Calculated properties

[PBEsol] Pd4Pt3Fe4Mn [Pmmm, no. 47], cell parameters taken from MnFe4Pt3Ni4: magnetic moment = 1.33 μB per atom
[BLYP] CrPdO2 [R-3m, no. 166] (remark: in its own antiferromagnetic order): magnetic moment = 0.00 μB per atom
[r²SCAN+rVV10] CoY6Sb2 [P-62m, no. 189]: magnetic moment = 0.39 μB per atom
[r²SCAN+U] Cr2CuSrO8 [P-1, no. 2]: magnetic moment = 0.08 μB per atom
[r2SCAN] Sn2Ga2Ca3 [Immm, no. 71]: magnetic moment = 0.00 μB per atom
[r2SCAN] TiMnB [P-62m]: magnetic moment = 0.54 μB per atom
[r²SCAN+D4] YCBr [C2/m]: magnetic moment = 0.00 μB per atom
[HSE06] Ti12Zr4PbBa15O48 [R3m, no. 160]: magnetic moment = 0.00 μB per atom
[r2SCAN] Cu3Sr6N5 [P42mc, no. 105]: magnetic moment = 0.00 μB per atom
[r2SCAN] HfSc3 [Pmm2, no. 25]: magnetic moment = 0.00 μB per atom
[r²SCAN+rVV10] Sn4HfIn11O24 [C2, no. 5]: magnetic moment = 0.00 μB per atom
[HSEsol] D019 InNi3, -1.6% uniaxial strain parallel to [0001]: magnetic moment = 0.41 μB per atom
[r2SCAN] Nb2SrBa3O9 [P63/m, no. 176]: magnetic moment = 0.00 μB per atom
[r2SCAN] Ta3Fe3Co5Sn [Cm]: magnetic moment = 0.98 μB per atom
[r²SCAN+rVV10] barium hydride iodide (BaHI) [P4/nmm, no. 129]: magnetic moment = 0.00 μB per atom
[r2SCAN] Tl2Sc3Pm3C2 [R-3m, no. 166] (remark: 4f moments left out): magnetic moment = 0.00 μB per atom
[PBEsol] TbNaO2 [I41/amd, no. 141]: magnetic moment = 1.50 μB per atom
[r2SCAN] TbVO3 [Pnma] (remark: 4f moments left out): magnetic moment = 0.40 μB per atom
[r2SCAN] Pu2O2ICl [P4mm, no. 99] (remark: doubtful: the cell isn't fully relaxed): magnetic moment = 1.67 μB per atom
[r2SCAN] Ba6Cd2As2S5 [R-3m]: magnetic moment = 0.00 μB per atom
[r²SCAN+rVV10] KC3O5N4H [P-1, no. 2]: magnetic moment = 0.00 μB per atom
[r²SCAN+rVV10] GdUTe6 [Amm2]: magnetic moment = 0.33 μB per atom
[r²SCAN+U] FeCO3 [C2/c]: magnetic moment = 0.00 μB per atom
[r²SCAN+rVV10] BiCe2I2 [R-3m, no. 166]: magnetic moment = 0.00 μB per atom
[r²SCAN+rVV10] RuPb2Cl8 [C2/m, no. 12]: magnetic moment = 0.00 μB per atom
[r2SCAN] Ba3Al [Pnma]: magnetic moment = 0.25 μB per atom
[r2SCAN] Al13Fe4 [C2/m, no. 12]: magnetic moment = 0.00 μB per atom
[r²SCAN+rVV10] Ag2GeMo2S3 [Pm, no. 6]: magnetic moment = 0.00 μB per atom
[r2SCAN] Sr3VSb3 [P21/c]: magnetic moment = 0.29 μB per atom
[r2SCAN] Al2CoMn [I4/mmm, no. 139]: magnetic moment = 0.00 μB per atom
[HSE06] CuFr2Cl5 [P4/mmm, no. 123], -0.75% equibiaxial strain in (001) (remark: doubtful: the k-mesh, or the interpolation on it, may be too coarse): magnetic moment = 0.06 μB per atom
[r²SCAN+U] Mo2FeBaO8 [C2/m, no. 12]: magnetic moment = 0.33 μB per atom